First-principles data

Formula & Symmetry & Method & Remark & Result \\
\hline
Ag2Sb & C2/c & SevenNet-l3i5 (machine-learned potential) & doubtful: it relaxed to a cell whose proportions differ from the given one's by over 8% & shear modulus (VRH average) 5.93 GPa; E_Hill 17.30 GPa; Poisson's ratio (Hill) 0.458; v_L (polycrystal) 2.942 km s⁻¹; isotropic aggregate V_S 0.819 km s⁻¹; θ_D from elastic constants 100.6 K \\
Pd5Pt2Fe2Mn & P4/mmm & MACE-MPA-0 (machine-learned potential) & - & shear modulus (VRH average) 67.87 GPa; E_Hill 181.1 GPa; elastic stiffness coefficient c11 298.5 GPa; elastic stiffness coefficient c12 86.36 GPa; elastic stiffness coefficient c13 157.2 GPa; elastic stiffness coefficient c33 241.3 GPa \\
MgLuYAl & F-43m & PET-OMAD-S (machine-learned potential) & - & shear modulus (VRH average) 33.47 GPa; E_Hill 83.92 GPa; elastic stiffness coefficient c11 77.05 GPa; elastic stiffness coefficient c12 46.61 GPa; elastic stiffness coefficient c44 56.32 GPa; Poisson's ratio (Hill) 0.254 \\
Ni2Co2GeSi & P4/mmm & MACE-MPA-0 (machine-learned potential) & - & shear modulus (VRH average) 48.12 GPa; E_Hill 131.7 GPa; elastic stiffness coefficient c11 229.8 GPa; elastic stiffness coefficient c12 130.7 GPa; elastic stiffness coefficient c13 136.1 GPa; elastic stiffness coefficient c33 230.5 GPa \\
Sr2ZnSbBi & Pmmn & DFT-PBEsol & - & shear modulus (VRH average) 20.13 GPa; E_Hill 50.88 GPa; Poisson's ratio (Hill) 0.264; v_L (polycrystal) 3.239 km s⁻¹; isotropic aggregate V_S 1.835 km s⁻¹; θ_D from elastic constants 191.9 K \\
ZrNi2P2 & P-3m1 & PET-OMat-S (machine-learned potential) & - & shear modulus (VRH average) 58.11 GPa; E_Hill 154.9 GPa; elastic stiffness coefficient c11 241.5 GPa; elastic stiffness coefficient c12 111.5 GPa; elastic stiffness coefficient c13 108.0 GPa; elastic stiffness coefficient c33 253.0 GPa \\
Ti3SnO8 & C222 & DFT (r2SCAN) & - & shear modulus (VRH average) 55.59 GPa; E_Hill 152.0 GPa; highest Γ-point phonon frequency of the simulation cell 816.7 cm⁻¹; mixing energy relative to TiO2 and SnO2 in the I41/amd structure 20.63 meV per atom; Poisson's ratio (Hill) 0.367; v_L (polycrystal) 7.691 km s⁻¹ \\
Cu2CdSiSe4 & I-42m & PET-OMat-S+D3(BJ) (machine-learned potential) & - & shear modulus (VRH average) 22.69 GPa; E_Hill 61.29 GPa; elastic stiffness coefficient c11 89.48 GPa; elastic stiffness coefficient c12 63.15 GPa; elastic stiffness coefficient c13 58.78 GPa; elastic stiffness coefficient c33 77.93 GPa \\
Y4PbCaO8 & F-43m & MACE-MPA-0 (machine-learned potential) & - & shear modulus (VRH average) 34.39 GPa; E_Hill 92.99 GPa; elastic stiffness coefficient c11 140.1 GPa; elastic stiffness coefficient c12 87.06 GPa; elastic stiffness coefficient c44 40.94 GPa; Poisson's ratio (Hill) 0.352 \\
AlNi2Mg & Fm-3m & PET-OMAD-S (machine-learned potential) & - & shear modulus (VRH average) 43.23 GPa; E_Hill 116.3 GPa; elastic stiffness coefficient c11 142.8 GPa; elastic stiffness coefficient c12 116.8 GPa; elastic stiffness coefficient c44 90.80 GPa; Poisson's ratio (Hill) 0.345 \\
LiTa3O8 & Cm & DFT-PBEsol & - & shear modulus (VRH average) 53.52 GPa; E_Hill 141.1 GPa; highest Γ-point phonon frequency of the simulation cell 950.0 cm⁻¹; Poisson's ratio (Hill) 0.318; v_L (polycrystal) 5.332 km s⁻¹; isotropic aggregate V_S 2.755 km s⁻¹ \\
In4AlAs5 & R3m & DFT-PBEsol & - & shear modulus (VRH average) 28.25 GPa; E_Hill 72.94 GPa; elastic stiffness coefficient c11 101.2 GPa; elastic stiffness coefficient c12 39.59 GPa; elastic stiffness coefficient c13 33.08 GPa; elastic stiffness coefficient c33 109.5 GPa \\